With DFT-r2SCAN, we obtain for Ti2NiIr (Fm-3m) a N(EF) with SOC of 0.85 per eV per atom and a cohesive energy with SOC of 5.74 eV atom⁻¹.
Calculations on Cu2InTe3 (Imm2) with r²SCAN+rVV10 yield a N(EF) with SOC of 0.42 per eV per atom.